the indium antimonide In5Sb in No. 189 was studied in DFT (r2SCAN), where its theoretical energy gap equals 0.00 eV.
Within BEEF-vdW, the (010) surface of SrAgZn2In in Imm2 (8.7 Å film) is found to have a theoretical energy gap of 0.00 eV.
Within SG4, the rubidium lithium scandium arsenide RbLi2ScAs2 in No. 164 is found to have a theoretical energy gap of 0.72 eV.
the indium gallium antimonide In2Ga5Sb7 in No. 119 was studied in hybrid DFT (HSE06), where its theoretical energy gap equals 0.49 eV.